Crystal & Symmetry & Method & Unit cell volume (40 atoms) [Å³] & Volume per atom [Å³] \\
\hline
Ca6AlPbO2 & Fm-3m & DFT-r2SCAN & 900.2 & 22.50 \\